r²SCAN run on Hf12Re5Os4Au5 (Cmmm) finished: volume of the conventional unit cell = 917.8 Å³, number of atoms in the cell = 52
PBE run on TiNiSi-type MnCoSi finished: volume of the conventional unit cell = 143.0 Å³, number of atoms in the cell = 12
r2SCAN+rVV10 run on rhombohedral Nb₂NiAl₃ (#166) finished: volume of the conventional unit cell (hexagonal axes, Z = 3) = 265.1 Å³
vdW-DF-cx run on monoclinic SrPdIn (#12) finished: volume of the conventional unit cell (Z = 4) = 301.1 Å³, volume per atom = 25.09 Å³
PBEsol run on orthorhombic AgZn₂AlSe₄ (#42) finished: volume of the conventional unit cell (Z = 4) = 743.9 Å³
PET-OMat-S (machine-learned potential) run on tetragonal PdNiAuZn (#129) finished: volume of the conventional unit cell (8 atoms) = 115.3 Å³, volume per atom = 14.41 Å³
PBE run on Li2HfMoO6 (R3) finished: volume of the conventional unit cell (hexagonal axes, Z = 3) = 326.6 Å³, volume per atom = 10.89 Å³
r²SCAN run on monoclinic PdAuAg₂Sn₆ (#3) finished: volume of the conventional unit cell (Z = 1) = 234.5 Å³
PET-OMAD-S (machine-learned potential) run on KLuS2 (R-3m) finished: volume of the conventional unit cell (hexagonal axes) = 288.8 Å³, number of atoms in the cell = 12, volume per atom = 24.07 Å³
PET-OMat-S (machine-learned potential) run on rutile CrO₂ (#136) finished: volume of the conventional unit cell = 59.92 Å³, number of atoms in the cell = 6
PET-OMAD-S (machine-learned potential) run on monoclinic Pt₂Pd₂GeSi₃ (#6) finished: volume of the conventional unit cell (8 atoms) = 120.4 Å³
r²SCAN run on triclinic Hf₈O₁₅F₂ (#2) finished: volume of the conventional unit cell = 574.0 Å³, number of atoms in the cell = 50, volume per atom = 11.48 Å³
HSE06 run on monoclinic Ag₂PbGeS₂Se₂ (#5) finished: volume of the conventional unit cell (16 atoms) = 403.5 Å³
HSE06 run on orthorhombic IrSn (#63) finished: volume of the conventional unit cell (8 atoms) = 153.7 Å³
PET-OMat-S (machine-learned potential) run on tetragonal Y₄LuP₅ (#87) finished: volume of the conventional unit cell (Z = 2) = 450.0 Å³
rev-vdW-DF2 run on tetragonal SnMgS₂ (#99) finished: volume of the conventional unit cell (4 atoms) = 97.65 Å³
r2SCAN+rVV10 run on monoclinic AgBi₂ (#12) finished: volume of the conventional unit cell = 163.1 Å³, number of atoms in the cell = 6
PBEsol run on monoclinic PtPdGeSi (#6) finished: volume of the conventional unit cell (Z = 2) = 122.9 Å³
SCAN run on CsYHgSe3 (Cmcm) finished: volume of the conventional unit cell (Z = 4) = 756.5 Å³, volume per atom = 31.52 Å³
optB86b-vdW run on tetragonal Hf₂Ga (#139) finished: volume of the conventional unit cell (6 atoms) = 117.4 Å³, volume per atom = 19.56 Å³
r2SCAN+D4 run on P2O2F4 (Cc) finished: volume of the conventional unit cell = 489.0 Å³, number of atoms in the cell = 32
r²SCAN run on monoclinic V₂O₃(SeO₃)₂ (#14) finished: volume of the conventional unit cell = 697.3 Å³, number of atoms in the cell = 52
PBEsol run on Cd4HgZnTe6 (P3m1) finished: volume of the conventional unit cell = 398.1 Å³, number of formula units Z = 1, volume per atom = 33.18 Å³
SevenNet-l3i5 (machine-learned potential) run on tetragonal TaP (#109) finished: volume of the conventional unit cell = 127.5 Å³, number of formula units Z = 4
r²SCAN run on hexagonal CaPd₂Zn₉ (#191) finished: volume of the conventional unit cell = 191.0 Å³, number of formula units Z = 1, volume per atom = 15.92 Å³
r2SCAN+U run on monoclinic Co₄InO₈ (#12) finished: volume of the conventional unit cell (Z = 2) = 278.2 Å³
rSCAN run on K2AgP (Cmcm) finished: volume of the conventional unit cell = 448.8 Å³, number of atoms in the cell = 16, volume per atom = 28.05 Å³
r²SCAN run on orthorhombic SrYAg₁₀ (#47) finished: volume of the conventional unit cell (Z = 1) = 251.3 Å³, volume per atom = 20.94 Å³
r²SCAN run on antiperovskite Ca₃BiN (#221) finished: volume of the conventional unit cell (5 atoms) = 116.6 Å³
AM05 run on tetragonal NbW₃ (#123) finished: volume of the conventional unit cell = 64.46 Å³, number of atoms in the cell = 4
r²SCAN run on monoclinic HfScCu₂Si₂ (#11) finished: volume of the conventional unit cell = 183.1 Å³, number of atoms in the cell = 12
r²SCAN run on orthorhombic LaCuGa₂ (#65) finished: volume of the conventional unit cell = 326.2 Å³, number of formula units Z = 4, volume per atom = 20.39 Å³